Sn2Se in P63/mmc; LAK; conventional cell volume (6 atoms): 174.8 Å³
alpha-Zr in P63/mmc; r2SCAN; conventional cell volume: 47.01 Å³; number of atoms in the cell: 2
Sr3Ca2Al6 in P-6m2; r2SCAN; conventional cell volume (11 atoms): 301.7 Å³
tetragonal BTO in P4mm; MACE-MPA-0 (machine-learned potential); conventional cell volume (5 atoms): 67.18 Å³
Al3GaS4Te2 in Cm; PET-OMAD-S (machine-learned potential); conventional cell volume: 499.3 Å³; number of formula units Z: 2
titania (TiO2) in P-62m; PBE; conventional cell volume (9 atoms): 76.68 Å³; volume per atom: 8.520 Å³
BaPb2 in P-3m1; HSE06; conventional cell volume (Z = 1): 113.6 Å³
InTaO4 in Cmmm; MACE-MPA-0 (machine-learned potential); conventional cell volume (12 atoms): 154.3 Å³
Mg5Lu in P4/mmm; optPBE-vdW; conventional cell volume: 142.3 Å³; number of atoms in the cell: 6; volume per atom: 23.71 Å³
NiMo2Si2 in C2/m; PBEsol; conventional cell volume (Z = 4): 262.2 Å³
ordered Ta0.375Nb0.625 in Pmmm; optB88-vdW; conventional cell volume: 145.0 Å³; number of atoms in the cell: 8
TlCuCd2Sb2Se4S2 in I-4; r2SCAN; conventional cell volume (Z = 4): 1315 Å³
CoNi3Si8 in R-3m; PET-MAD-S 1.6 (machine-learned potential); conventional cell volume (hexagonal axes): 458.9 Å³; number of formula units Z: 3
Ba2Y2Sc6In2Al2O3 in I4/mmm; r2SCAN; conventional cell volume: 761.3 Å³; number of formula units Z: 2
ordered InAs0.5Sb0.5 in P3m1; PBEsol; conventional cell volume: 125.6 Å³; number of atoms in the cell: 4
C15H15CuN2O6P in P-1; r²SCAN+rVV10; conventional cell volume (80 atoms): 763.2 Å³; volume per atom: 9.540 Å³
Ni3Ge2Si in P21/c; r2SCAN; conventional cell volume (Z = 4): 307.9 Å³; volume per atom: 12.83 Å³
Sr2CdO3 in P-3m1; r2SCAN; conventional cell volume (Z = 1): 94.21 Å³; volume per atom: 15.70 Å³
Sn2Cd2Se3Te in Pmmm; PBE; conventional cell volume: 215.8 Å³; number of formula units Z: 1
NaSb in P21/c; PBEsol; conventional cell volume (16 atoms): 464.7 Å³
CCl3F3Ge in C2/m; rVV10; conventional cell volume: 676.4 Å³; number of formula units Z: 4
ordered Ga0.875Al0.125As in P-4m2; PET-OMat-S (machine-learned potential); conventional cell volume: 380.6 Å³; number of atoms in the cell: 16
Cu2PF in P-4m2; PBE; conventional cell volume (Z = 1): 58.87 Å³; volume per atom: 14.72 Å³
Sn5PbS4Se2 in Amm2; PBE; conventional cell volume: 643.3 Å³; number of atoms in the cell: 24